Simulation summary

orthorhombic TiAsTe (Immm, no. 71) was studied in r2SCAN, where its volume of the conventional unit cell equals 243.5 Å³ and its number of atoms in the cell equals 12.